DFT results

C2H6Hg (P21/c) by PET-OMat-S+D3(BJ) (machine-learned potential) => conventional cell volume (Z = 2) 190.9 Å³
YInN2 (yttrium indium nitride) (R-3m) by PET-MAD-S 1.6 (machine-learned potential) => conventional cell volume (hexagonal axes) 161.8 Å³, number of formula units Z 3, volume per atom 13.49 Å³
InNbO4 (F-43m) by HSE06 hybrid DFT => conventional cell volume (Z = 4) 699.3 Å³
intermetallic Mg5Hf3 (I4/mmm) by SOGGA11 => conventional cell volume (Z = 2) 368.7 Å³
Ag2ZnSnS4 (silver zinc tin sulfide) (Ama2) by MACE-MPA-0 (machine-learned potential) => conventional cell volume 756.7 Å³, number of formula units Z 4
rock-salt cadmium selenide by PET-OMAD-S (machine-learned potential) => conventional cell volume (8 atoms) 178.5 Å³
Y4AsSe3 (Cmmm) by r2SCAN meta-GGA => conventional cell volume 386.9 Å³, number of formula units Z 2
Cs2Cu2ThS4 (cesium copper thorium sulfide) (C2/m) by r2SCAN meta-GGA => conventional cell volume (18 atoms) 468.9 Å³, volume per atom 26.05 Å³
GaAl2PSb2 (Imm2) by DFT-LDA => conventional cell volume 302.2 Å³, number of formula units Z 2, volume per atom 25.18 Å³
intermetallic PtPd6Cu (Fm-3m) by EAM (force field) => conventional cell volume (Z = 4) 458.6 Å³
Sm3FeO6 (samarium iron oxide) (Cmc2_1) by r2SCAN+U => conventional cell volume 573.2 Å³, number of atoms in the cell 40
intermetallic AgAuSn8 (C222) by vdW-DF-cx => conventional cell volume 515.4 Å³, number of formula units Z 2
COTa2 (P3m1) by HSE06 hybrid DFT => conventional cell volume 54.03 Å³, number of atoms in the cell 4, volume per atom 13.51 Å³
intermetallic Rh2AlGa (P2_1) by PET-OMAD-S+D3(BJ) (machine-learned potential) => conventional cell volume 106.0 Å³, number of formula units Z 2
intermetallic SrCa3Ag (Pm-3m) by PET-OMAD-S (machine-learned potential) => conventional cell volume 197.9 Å³, number of atoms in the cell 5
intermetallic Sr3CaPt2 (C2/m) by r2SCAN meta-GGA => conventional cell volume 830.9 Å³, number of formula units Z 4, volume per atom 34.62 Å³
intermetallic ScTiNi (Pnma) by r2SCAN meta-GGA => conventional cell volume (Z = 4) 200.8 Å³, volume per atom 16.73 Å³
CsCuSe3 (C2/c) by r2SCAN+rVV10 => conventional cell volume (Z = 4) 573.2 Å³, volume per atom 28.66 Å³
CN2Nb2Ta (C2) by DFT (PBEsol) => conventional cell volume 129.9 Å³, number of formula units Z 2
ordered Cd0.8Hg0.2S0.4Se0.6 (R3m) by r2SCAN+rVV10 => conventional cell volume (hexagonal axes, 30 atoms) 813.8 Å³
intermetallic V6AuGa (Pm-3) by r2SCAN meta-GGA => conventional cell volume 113.7 Å³, number of formula units Z 1
BGaNSb (P-6m2) by PBE+D3(BJ) => conventional cell volume (4 atoms) 68.79 Å³, volume per atom 17.20 Å³
LuWN3 (lutetium tungsten nitride) (R3c) by PET-OMat-S (machine-learned potential) => conventional cell volume (hexagonal axes) 366.3 Å³, number of formula units Z 6
C10H10Cl2CdN6O2 (P-1) by PET-OMat-S+D3(BJ) (machine-learned potential) => conventional cell volume (31 atoms) 332.5 Å³
GeNa2O4Pd (P-3m1) by PET-OMat-S (machine-learned potential) => conventional cell volume 116.0 Å³, number of formula units Z 1, volume per atom 14.51 Å³
GeMg3Si (Pmc2_1) by r2SCAN meta-GGA => conventional cell volume (Z = 2) 193.5 Å³, volume per atom 19.35 Å³
Cs4RhO4 (cesium rhodium oxide) (C2/m) by HSE06 hybrid DFT => conventional cell volume 452.0 Å³, number of formula units Z 2
La7O48RuSb8Ti8 (P312) by r2SCANh => conventional cell volume (Z = 1) 953.3 Å³, volume per atom 13.24 Å³
HgCl2 (mercury(II) chloride) (Pnma) by DFT-LDA => conventional cell volume 293.0 Å³, number of formula units Z 4
AsGaIn5Sb5 (P3m1) by revM06 => conventional cell volume (12 atoms) 388.4 Å³
Sc2Ga3Al3N8 (Pm) by DFT (PBEsol) => conventional cell volume (16 atoms) 187.4 Å³
pyrite cobalt disulfide by r2SCAN meta-GGA => conventional cell volume 169.0 Å³, number of formula units Z 4